r2SCAN+rVV10 predicts that rhombohedral AlF3(10-11) on a rhombohedral Ba3As2O8(0001) substrate has a separation work of 0.18 J m⁻², a shortest distance across the interface of 2.84 angstrom and an interface dipole potential of 0.14 eV.

r2SCAN+rVV10 gives Cmcm BaPd(010) on F-43m BAs(110) (remark: this method failed a lab check: work of separation) a separation work of 1.11 J m⁻².

r2SCAN+rVV10 predicts that orthorhombic CaTi2O4(001) on a hexagonal AlN(10-10) substrate (remark: this method failed a lab check: work of separation) has a separation work of 3.37 J m⁻².

r2SCAN+rVV10 gives hexagonal PtSb(10-10) on a tetragonal KN3(112) substrate (remark: this method failed a lab check: work of separation) a separation work of 0.28 J m⁻².

r2SCAN+rVV10 predicts that cubic AlP(110) on an orthorhombic RuAs2(001) substrate, lattice match 3 has a separation work of 1.72 J m⁻², a shortest distance across the interface of 2.30 angstrom and an interface dipole potential of 0.370 eV.

r2SCAN+rVV10 gives trigonal SrMg2Bi2(0001) on a cubic GaAs(111)B substrate a separation work of 1.26 J m⁻², a shortest distance across the interface of 2.59 angstrom and an interface dipole potential of -1.69 eV.

r2SCAN+rVV10 gives orthorhombic MgGeN2(010) on a hexagonal MoSe2(0001) substrate a separation work of 0.36 J m⁻², a shortest distance across the interface of 3.19 angstrom and an interface dipole potential of -0.07 eV.

r2SCAN+rVV10 gives Sb(0001) bonded to Ti-terminated Ti2SC(0001) an ideal work of separation (W_sep) of 2.08 J m⁻², a wetting angle of 0 ° and a film–substrate separation of 2.34 angstrom.

r2SCAN+rVV10 predicts that tetragonal Ca2ZnN2(110) on a monoclinic BiVO4(110) substrate has a separation work of 1.40 J m⁻², a shortest distance across the interface of 2.19 angstrom and an interface dipole potential of -0.43 eV.

r2SCAN+rVV10 predicts that cubic Si(110) on a monoclinic La2Si2O7(011) substrate has a separation work of 0.953 J m⁻², a shortest distance across the interface of 1.71 angstrom and an interface dipole potential of 2.91 eV.

r2SCAN+rVV10 gives cubic InP(110) on an orthorhombic Si2CN4(100) substrate a separation work of 0.991 J m⁻², a shortest distance across the interface of 1.71 angstrom and an interface dipole potential of -0.921 eV.

r2SCAN+rVV10 gives P212121 GeF2(100) on R-3c Al2O3(11-23), fit 2 a separation work of 1.92 J m⁻², a shortest distance across the interface of 1.68 angstrom and an interface dipole potential of 0.763 eV.